Simulation summary

Q: What does r2SCAN give for C₆CaFe₃La₂ (Amm2)?
A: The bulk modulus B is 121 GPa.